When RbTlAgF3 (#11) is calculated with r2SCAN, the r2SCAN gap without the coupling is 1.69 eV.
When K2TlYCl6 (#14) is calculated with r2SCAN+rVV10, the calculated least direct gap is 4.59 eV and the calculated band gap with spin-orbit coupling is 4.26 eV.